We ran hybrid DFT (HSE06) on In$_{3}$RbO$_{5}$ (space group No. 62) and found that its HSE06 BTE mean free path Λ$_{50}$ at 50% thermal conductivity accumulation at 300 K is 8.1 nm and its four-phonon scattering fraction for heat-carrying phonons at 300 K (BTE, HSE06) is 16.9 %.